Simulation summary

Formula, Space group, Theory, Result
monoclinic AgCuN2, C2/m, SOGGA, conventional cell volume 87.50 Å³; number of atoms in the cell 8
monoclinic Nd2W3O12, C2/c, hybrid DFT (HSE06), conventional cell volume 1001 Å³; number of formula units Z 4
spinel NiCr2O4, Fd-3m, SevenNet-0 (machine-learned potential), conventional cell volume (Z = 8) 608.8 Å³
orthorhombic Cd5Hg2SeTe6, Imm2, Stillinger-Weber (force field), conventional cell volume (28 atoms) 922.2 Å³
Zn5Te4S, Imm2, DFT (r2SCAN), conventional cell volume (20 atoms) 531.4 Å³
cubic CoP, Fm-3m, PET-OMat-S (machine-learned potential), conventional cell volume (8 atoms) 98.84 Å³; volume per atom 12.35 Å³
orthorhombic SiGe, Imm2, Tersoff (force field), conventional cell volume 255.3 Å³; number of atoms in the cell 12
orthorhombic PbZn3SSe3, Pmm2, DFT (PBEsol), conventional cell volume (Z = 1) 197.3 Å³; volume per atom 24.67 Å³
orthorhombic Ca2PdZrO6, Pmma, DFT (r2SCAN), conventional cell volume 238.6 Å³; number of atoms in the cell 20; volume per atom 11.93 Å³
tetragonal BaBe2PAs, I4mm, TM, conventional cell volume (10 atoms) 183.5 Å³
cubic Mg2FeH6, Fm-3m, DFT (PBE), conventional cell volume (Z = 4) 262.4 Å³; volume per atom 7.290 Å³
tetragonal PaC2, I4/mmm, DFT (r2SCAN), conventional cell volume 80.04 Å³; number of formula units Z 2; volume per atom 13.34 Å³
tetragonal Rb2Cu2SeTe, P4mm, DFT (PBEsol), conventional cell volume 157.0 Å³; number of formula units Z 1
tetragonal Ti2CrIr2CuGa2, P-4m2, SevenNet-l3i5 (machine-learned potential), conventional cell volume 112.3 Å³; number of atoms in the cell 8
orthorhombic IrCu4, Immm, SevenNet-l3i5 (machine-learned potential), conventional cell volume (Z = 2) 125.6 Å³; volume per atom 12.56 Å³
WC-type VN, -, DFT (PBEsol), conventional cell volume 16.71 Å³; number of atoms in the cell 2; volume per atom 8.357 Å³